Crystal, Space group, Case, Functional, Remark, Result
Al₅As₄Sb, I-4m2, +1% [001] uniaxial strain, PBEsol+D3(BJ), -, calculated energy band gap 1.09 eV
selenium monochloride, P2₁/c, -, r²SCAN+rVV10, -, calculated smallest direct gap 2.30 eV
OsBaNa₂O₅, Immm, -, r²SCAN shifted to the HSE06 gap, -, long-wavelength refractive index 2.35; clamped-ion dielectric permittivity ε(∞) 5.52; n(589 nm) 2.79; long-wavelength birefringence 0.218; 589 nm birefringence 1.177; direct absorption onset at α = 1 μm⁻¹ 1.56 eV
Nb₃PrO₉, P2₁/c, -, r2SCAN, -, modulus of rigidity (G) 75.2 GPa; Young's modulus 189 GPa; Poisson's ratio ν 0.26; density ρ 5.53 g/cm³; bulk modulus −V(∂P/∂V) 130 GPa; universal anisotropy 0.31
Zr4C2AsS, P-6m2, -, r2SCAN, -, orbital-resolved DOS at EF for Zr 4d (eV⁻¹ per Zr atom) 0.58; orbital-resolved DOS at EF for C 2p (eV⁻¹ per C atom) 0.073; orbital-resolved DOS at EF for As 4s (eV⁻¹ per As atom) 0.009; orbital-resolved DOS at EF for As 4p (eV⁻¹ per As atom) 0.29; orbital-resolved DOS at EF for S 3p (eV⁻¹ per S atom) 0.056
In₃Au₄Ba₂Ge, P-4m2, -, r2SCAN, -, In 5p orbital occupancy per atom 2.4; normalized first moment of the occupied In 5p projected density of states about EF -2.74 eV; Ge 4s orbital occupancy per atom 1.7; normalized first moment of the occupied Ge 4s projected density of states about EF -8.13 eV; Ge 4p orbital occupancy per atom 3.1; normalized first moment of the occupied Ge 4p projected density of states about EF -2.72 eV
Cr₂ScYO₈, F222, -, r²SCAN+U, -, energy separation between the spin-up and spin-down valence band maxima 2.07 eV; opposite-spin conduction band edge above the CBM 0.61 eV
RuSi₁₋ₓAlₓ (x = 0.5), Pm-3m, random solid solution, r2SCAN, -, cell volume per atom 12.7 Å3/atom
InHg₇S₆Cl₅, P-1, based on the r²SCAN-rVV10 crystal structure, r²SCAN0, -, calculated smallest direct gap 3.43 eV
C₂₄H₁₉NO₅S, P1, -, r²SCAN+rVV10, -, elastic modulus c24 1.4 GPa; elastic modulus c25 -0.1 GPa; elastic modulus c26 0.1 GPa; elastic modulus c34 3.6 GPa; elastic modulus c35 1.9 GPa; elastic modulus c36 1.0 GPa
Ti₃AlC(100)/CrB(010), -, -, r²SCAN+rVV10, -, work of interfacial separation 6.74 J/m2; shortest interfacial contact distance 1.99 Å; contact potential across the interface 0.122 eV
AgBa, Pnma, -, r2SCAN, -, modulus of rigidity (G) 12 GPa; Young's modulus 30 GPa
potassium bismuth double tungstate, C2/c, -, r2SCAN, -, magnitude of CQ(Bi) 147 MHz; highest Bi NQR frequency 24.4 MHz; main component Vzz of the EFG tensor at W 29.6 ×10²¹ V/m²; EFG asymmetry parameter η at the W site 0.77
beta-BiKSe₂, -, -, r²SCAN+rVV10 and r²SCAN, -, Fröhlich coupling constant α for electrons 1.24; e⁻ polaron binding energy 24 meV; electron polaron effective mass 0.27 m₀; Fröhlich electron-phonon coupling parameter for holes 3.54; Eb (hole polaron) 72 meV; average energy of the polar longitudinal-optic modes 19 meV
Pd₃Ca₂O₈, R-3m, -, r2SCAN, -, Fröhlich coupling constant α for electrons 1.32; e⁻ polaron binding energy 87 meV; Fröhlich electron-phonon coupling parameter for holes 2.11; Eb (hole polaron) 142 meV
Ti₃LiN₄, Cmmm, -, r2SCAN, -, main component Vzz of the EFG tensor at Li -0.03 ×10²¹ V/m²
Ga₄Mg₄La₅, I4/m, -, r2SCAN, -, orbital-resolved DOS at EF for La 5d (eV⁻¹ per La atom) 0.95; orbital-resolved DOS at EF for La 4f (eV⁻¹ per La atom) 0.089; orbital-resolved DOS at EF for Ga 4s (eV⁻¹ per Ga atom) 0.023; orbital-resolved DOS at EF for Ga 4p (eV⁻¹ per Ga atom) 0.46
Ni₂Hf₃Sc, Pmc2₁, -, r2SCAN, -, DOS(EF) (with SOC) 0.50 per eV per atom; spin-orbit-corrected cohesive energy E_coh 5.55 eV/atom
SmSeO₃Cl, Pnma, -, r2SCAN, -, effective electron mass in the b direction 1.6 m₀; effective electron mass in the c direction 7.5 m₀; electron effective mass me* along the a direction 12 m₀
Mo₂V, I4/mmm, -, LDA, -, cell volume per atom 14.1 Å3/atom
ZrGe2O6, C2/c, electrons, HSE06 + spin-orbit coupling, -, peak relaxation-time-normalized power factor at 300 K with S at least 100 μV K⁻¹ in absolute value 6.4 ×10¹⁰ W/(m K² s)
PdAu2Zn2, R-3m, -1.5% biaxial strain in the (0001) plane, HSE06, without LO-TO splitting, top zone-centre optical mode 190 cm^-1
OsZr on amorphous HfSiO4, -, -, r2SCAN, a learned potential made the glass, work function Φ of the detached electrode 3.13 eV; work of separation W_sep without relaxation 2.26 J/m2
MgSr₃Ba, C2/m, -, r2SCAN, -, Ba 5p orbital occupancy per atom 6.0; normalized first moment of the occupied Ba 5p projected density of states about EF -14.67 eV